First-principles data

K2ZnP4O12 in Cc; r2SCAN (remark: signs depend on the cell's orientation); EO coefficient r31: -0.21 pm/V; EO coefficient r62: 0.17 pm/V; EO coefficient r11: 0.17 pm/V; EO coefficient r23: 0.15 pm/V
Mg2HgTe3 in Cc; r²SCAN and r²SCAN+rVV10 (remark: signs depend on the cell's orientation); EO coefficient r33: 9.57 pm/V; EO coefficient r21: 6.02 pm/V; EO coefficient r62: 5.42 pm/V; EO coefficient r11: -5.03 pm/V; EO coefficient r23: -4.31 pm/V; EO coefficient r51: -4.00 pm/V
BaCaMgSbP in Cmc2_1; r²SCAN and r²SCAN+rVV10 (remark: signs depend on the cell's orientation); EO coefficient r33: 4.57 pm/V; EO coefficient r13: -1.20 pm/V; EO coefficient r42: -0.91 pm/V; EO coefficient r23: 0.88 pm/V; EO coefficient r51: -0.44 pm/V
CaZrGe2O7 in C2; r2SCAN (remark: signs depend on the cell's orientation); EO coefficient r22: -0.46 pm/V; EO coefficient r12: -0.08 pm/V
Na4MgSi2Se6 in C2; r2SCAN (remark: signs depend on the cell's orientation); EO coefficient r22: 0.40 pm/V; EO coefficient r61: 0.39 pm/V; EO coefficient r32: -0.35 pm/V; EO coefficient r41: -0.25 pm/V; EO coefficient r52: 0.22 pm/V; EO coefficient r43: -0.14 pm/V
ZnO in P6_3mc; r2SCAN (remark: signs depend on the cell's orientation); EO coefficient r33: 4.25 pm/V; EO coefficient r13: -2.14 pm/V; EO coefficient r51: -1.95 pm/V
BiGaTe in Pm; r²SCAN and r²SCAN+rVV10 (remark: signs depend on the cell's orientation); EO coefficient r33: 2.99 pm/V; EO coefficient r11: -1.86 pm/V; EO coefficient r62: 1.46 pm/V; EO coefficient r21: 1.21 pm/V; EO coefficient r51: -0.71 pm/V; EO coefficient r53: 0.60 pm/V
Hf2Se3S3 in Pm; r²SCAN and r²SCAN+rVV10 (remark: signs depend on the cell's orientation); EO coefficient r11: 4.84 pm/V; EO coefficient r51: -0.87 pm/V; EO coefficient r13: -0.62 pm/V; EO coefficient r62: 0.27 pm/V; EO coefficient r33: -0.27 pm/V; EO coefficient r31: -0.25 pm/V
NaMg3Al6Si6O18(BO3)3(OH)4 in R3m; r2SCAN (remark: signs depend on the cell's orientation); EO coefficient r33: -1.03 pm/V; EO coefficient r22: -0.25 pm/V; EO coefficient r13: -0.25 pm/V; EO coefficient r51: 0.08 pm/V
Sr7H12Cl2 in P-6; r2SCAN (remark: signs depend on the cell's orientation); EO coefficient r11: -0.22 pm/V; EO coefficient r22: -0.04 pm/V
Ba4Sb2O in I4mm; r²SCAN and r²SCAN+rVV10 (remark: signs depend on the cell's orientation); EO coefficient r33: -5.36 pm/V; EO coefficient r51: 4.22 pm/V; EO coefficient r13: 2.83 pm/V
SrTaAsO6 in P312; r2SCAN (remark: signs depend on the cell's orientation); EO coefficient r22: -3.98 pm/V; EO coefficient r41: -0.43 pm/V
LiC5H3O4N2·H2O in P1; r²SCAN and r²SCAN+rVV10 (remark: signs depend on the cell's orientation); EO coefficient r11: -0.18 pm/V; EO coefficient r62: -0.16 pm/V; EO coefficient r43: -0.11 pm/V; EO coefficient r12: -0.10 pm/V; EO coefficient r53: 0.10 pm/V; EO coefficient r32: 0.06 pm/V
Sc2TiO5 in Cmc2_1; r2SCAN (remark: signs depend on the cell's orientation); EO coefficient r51: -3.47 pm/V; EO coefficient r33: -1.50 pm/V; EO coefficient r13: -0.76 pm/V; EO coefficient r42: 0.20 pm/V; EO coefficient r23: -0.19 pm/V
ZnIn2Se2S2 in C2; r²SCAN and r²SCAN+rVV10 (remark: signs depend on the cell's orientation); EO coefficient r63: -0.09 pm/V; EO coefficient r52: -0.02 pm/V
MnP4 in Cc; r2SCAN (remark: signs depend on the cell's orientation); EO coefficient r21: -0.20 pm/V; EO coefficient r62: -0.20 pm/V; EO coefficient r13: -0.13 pm/V; EO coefficient r51: -0.02 pm/V
ordered Sn0.25Ge0.75S in Pm; r²SCAN and r²SCAN+rVV10 (remark: signs depend on the cell's orientation); EO coefficient r33: 3.68 pm/V; EO coefficient r13: 1.14 pm/V; EO coefficient r11: 1.07 pm/V; EO coefficient r51: 0.80 pm/V; EO coefficient r62: -0.70 pm/V; EO coefficient r53: 0.29 pm/V
Cs2LiVO4 in Cmc2_1; r2SCAN (remark: signs depend on the cell's orientation); EO coefficient r13: -3.63 pm/V; EO coefficient r51: -3.62 pm/V; EO coefficient r33: 3.22 pm/V; EO coefficient r23: 0.63 pm/V; EO coefficient r42: 0.54 pm/V
Au2O3 in Fdd2; r2SCAN (remark: signs depend on the cell's orientation); EO coefficient r33: -1.09 pm/V; EO coefficient r23: 0.90 pm/V; EO coefficient r42: 0.69 pm/V; EO coefficient r51: 0.68 pm/V; EO coefficient r13: 0.27 pm/V
Mg2CdSe3 in Cc; r²SCAN and r²SCAN+rVV10 (remark: signs depend on the cell's orientation); EO coefficient r33: 2.10 pm/V; EO coefficient r21: 1.39 pm/V; EO coefficient r62: 1.31 pm/V; EO coefficient r11: -1.22 pm/V; EO coefficient r23: -0.96 pm/V; EO coefficient r42: -0.96 pm/V
3R-MoTe2; r²SCAN and r²SCAN+rVV10 (remark: signs depend on the cell's orientation); EO coefficient r33: 2.83 pm/V; EO coefficient r51: 0.18 pm/V; EO coefficient r22: -0.11 pm/V; EO coefficient r13: 0.08 pm/V
NSe2 in P1; r²SCAN and r²SCAN+rVV10 (remark: signs depend on the cell's orientation); EO coefficient r43: 1.22 pm/V; EO coefficient r33: -1.18 pm/V; EO coefficient r41: -1.08 pm/V; EO coefficient r31: -0.81 pm/V; EO coefficient r53: -0.60 pm/V; EO coefficient r51: -0.27 pm/V
Nb3O7F in Cm; r2SCAN (remark: signs depend on the cell's orientation); EO coefficient r31: -0.18 pm/V; EO coefficient r53: -0.16 pm/V; EO coefficient r62: -0.09 pm/V; EO coefficient r21: -0.01 pm/V
BaAg2SiSeS3 in P1; r2SCAN (remark: signs depend on the cell's orientation); EO coefficient r43: 3.57 pm/V; EO coefficient r53: 3.28 pm/V; EO coefficient r11: -2.49 pm/V; EO coefficient r22: -1.82 pm/V; EO coefficient r62: 1.76 pm/V; EO coefficient r32: 1.47 pm/V